Cu2ZrSe2S (C2/m) by r2SCAN -> electron polaron coupling constant α 0.686, stabilisation energy of the electron polaron 18 meV, electron polaron effective mass 1.0 m0, valence-band Fröhlich constant 0.563, hole polaron binding energy 15 meV, polaron-renormalized hole effective mass 0.64 m0
LiAl2(OH)6Cl (P6_3/mcm) by r2SCAN+rVV10 and r2SCAN -> electron polaron coupling constant α 3.14, stabilisation energy of the electron polaron 210 meV, electron polaron effective mass 1.1 m0, valence-band Fröhlich constant 9.11, average energy of the polar longitudinal-optic modes 64 meV